r2SCAN+rVV10 predicts that a RhZn$_{2}$Ga(110) slab (Cmme) has a surface energy γ of 1.44 J/m2.

r2SCAN meta-GGA predicts that a ScCo$_{4}$Cd(111) slab (F-43m) has a surface energy γ of 1.94 J/m2.

r2SCAN meta-GGA predicts that an ordered GaAs$_{0.875}$P$_{0.125}$(311) slab (F-43m) has a surface energy γ of 0.91 J/m2.

r2SCAN meta-GGA predicts that a TiPtAl(0001) slab (P6$_{3}$/mmc) has a surface energy γ of 1.59 J/m2.

r2SCAN meta-GGA gives a Sc$_{4}$PtGa$_{3}$(104) slab (Amm2) a surface energy γ of 1.38 J/m2.

r2SCAN meta-GGA gives a trirutile zinc tantalate(110) slab a surface energy γ of 0.94 J/m2.

r2SCAN+U predicts that a K$_{2}$Mn$_{4}$FeAlO$_{12}$(11-4) slab (C2/m) (remark: may be polar) has a surface energy γ of 1.13 J/m2.

r2SCAN meta-GGA gives an ordered Sc$_{0.125}$Ga$_{0.875}$N(021) slab (Cm) a surface energy γ of 1.73 J/m2.

r2SCAN meta-GGA predicts that a LiMgAlMo$_{3}$O$_{12}$(01-12) slab (R-3) has a surface energy γ of 0.38 J/m2.

r2SCAN meta-GGA gives a CdZnGe$_{2}$P$_{4}$(100) slab (I-4) (2 P termination above CdZnGe$_{2}$) a surface energy γ of 0.81 J/m2.

r2SCAN meta-GGA predicts that a BiCuO$_{3}$(001) slab (Pnma) (Bi (out of Bi$_{2}$Cu$_{2}$) termination above 2 O, O, BiCu$_{2}$ (out of Bi$_{2}$Cu$_{2}$) and O) has a surface energy γ of 0.88 J/m2.

PET-OMat-S (machine-learned potential) predicts that a Rh$_{5}$Sn(010) slab (C2/m) (3.9 Å thin film) has a surface energy γ of 1.90 J/m2.